DFT results

Zn4AuZr [P6/mmm] by r2SCAN+SOC → cell volume 95.43 Å³, number of atoms in the cell 6
Pt3NiCo4B4 [Amm2] by PET-OMat-S (machine-learned potential) → unit cell volume (Z = 2) 246.2 Å³
CsVTeO6 [Imma] by r2SCAN+U → cell volume (36 atoms) 504.7 Å³
selenium(IV) oxide [Pm] by r2SCAN+rVV10 → volume of the conventional unit cell 1209 Å³, number of formula units Z 26
BiGaSe3O9 [P212121] by r2SCAN → unit cell volume (56 atoms) 831.6 Å³
AlCu [R-3m] by CHGNet 0.3.0 (machine-learned potential) → volume of the conventional unit cell (hexagonal axes, Z = 6) 167.9 Å³, volume per atom 13.99 Å³
Zr2Se [P63/mmc] by TM → cell volume 129.0 Å³, number of formula units Z 2
AuAg5La4 [Amm2] by r2SCAN+SOC → cell volume V 524.5 Å³, number of formula units Z 2, volume per atom 26.23 Å³
PbLiSeF [P4/nmm] by PET-MAD-S 1.6 (machine-learned potential) → volume of the unit cell (8 atoms) 154.0 Å³
AgK2I3 [P-3m1] by LDA → unit cell volume 203.9 Å³, number of formula units Z 1, volume per atom 33.98 Å³
Rh6Al2B [Fm-3m] by PET-MAD-S 1.6 (machine-learned potential) → volume of the unit cell 472.5 Å³, number of atoms in the cell 36, volume per atom 13.13 Å³
MgB2S4O16 [C2/c] by r2SCAN → unit-cell volume 1088 Å³, number of atoms in the cell 92
B2 LiMg [Pm-3m] by r2SCAN → unit cell volume (2 atoms) 40.38 Å³, volume per atom 20.19 Å³
Mo7Zr [P4/mmm] by PBEsol → cell volume V (Z = 1) 126.8 Å³
vanadium(III) oxide chloride [Pmmn] by r2SCAN+D3(BJ) → volume of the unit cell 97.81 Å³, number of formula units Z 2, volume per atom 16.30 Å³
HfNbTa2N4 [Pmm2] by TM → unit cell volume (8 atoms) 88.10 Å³, volume per atom 11.01 Å³
Ga2MgAs2O7 [R32] by PBEsol → unit cell volume (hexagonal axes, 36 atoms) 492.5 Å³
OsZrGe [P-62m] by r2SCAN → cell volume (9 atoms) 149.6 Å³
Al2Sc6N [Fm-3m] by HSE06 → cell volume V 697.7 Å³, number of atoms in the cell 36
RhLaLi2O4 [P2/m] by optB88-vdW → cell volume 95.22 Å³, number of formula units Z 1
molybdenum trisulphide [Imma] by LDA → unit-cell volume 291.0 Å³, number of formula units Z 4, volume per atom 18.19 Å³
RuPSe [P21/c] by r2SCAN → unit-cell volume (Z = 4) 199.2 Å³, volume per atom 16.60 Å³
KZnC3Sb [P-3m1] by r2SCAN+rVV10 → unit cell volume 221.3 Å³, number of formula units Z 2
MoBiSr4H4 [Cmmm] by MACE-MPA-0 (machine-learned potential) → volume of the conventional unit cell (20 atoms) 463.8 Å³